formula & space group & functional & compression modulus [GPa] \\
\hline
Mg(VO)$_2$(PO$_4$)$_2$ & No. 14 & r²SCAN+U & 100 \\
ZrAgPdAu & No. 47 & HSE06 & 131 \\
WNi$_4$ & No. 87 & PBEsol & 265 \\
InPOS$_3$ & No. 1 & MACE-MPA-0 (machine-learned potential) & 18 \\
NpHfC₂ & R-3m & r²SCAN & 190 \\
La$_2$Pd$_2$In$_3$ & No. 12 & r²SCAN & 76 \\
YMg2Au2Ga2 & R-3m & r²SCAN & 80 \\
Ba$_3$ZnNb$_2$O$_9$ (barium zinc niobate) & No. 164 & r²SCAN & 148 \\
ScZr$_2$Sb & No. 131 & r²SCAN+rVV10 & 98 \\
Mg$_2$HfTiRh$_4$ & No. 123 & r²SCAN & 175 \\
KNa5V2O2S6 & Pna21 & PBEsol & 26 \\
Hf$_2$RhAu & No. 12 & r²SCAN & 163 \\